Computed values

PBEsol gives HfZrGe2O8 in C222 a unit cell volume of 302.7 Å³, a number of formula units Z of 2 and a volume per atom of 12.61 Å³. PET-OMAD-S (machine-learned potential) predicts that Ba3Pd6P3Sb2As in Cm, no. 8 has a unit cell volume (Z = 2) of 653.6 Å³.